Computed values

Hf₂GeSb [P6₃/mmc, No. 194] was studied in r2SCAN, where its permittivity at 633 nm (ε1) equals 14 and its permittivity at 633 nm (ε2) equals 18.
Within r2SCAN+U, SrMnF₄ [I4₁/a, No. 88] is found to have a gap slope with pressure of 53.9 meV/GPa, a computed gap slope with log volume of -2.86 eV, a computed least direct gap slope with log volume of -3.57 eV, a log moment slope with log volume of 0.06 and a hydrostatic bulk modulus of 53.0 GPa.